| formula | symmetry | functional | result |
|---|---|---|---|
| ZrTiGe<sub>2</sub>O<sub>8</sub> | Cmm2 | PBEsol | unit cell volume (24 atoms) 251.4 Å³ |
| Na<sub>2</sub>LiRhCl<sub>6</sub> | R3 | r2SCAN | unit cell volume (hexagonal axes, Z = 3) 709.2 Å³ |
| Sn<sub>3</sub>S<sub>5</sub>Se | P3m1 | PET-MAD-S 1.6+D3(BJ) (machine-learned potential) | unit cell volume (Z = 1) 210.4 Å³; volume per atom 23.38 Å³ |
| MgCuZnCdSe<sub>4</sub> | I-4 | HISS | unit cell volume 389.2 Å³; number of atoms in the cell 16; volume per atom 24.32 Å³ |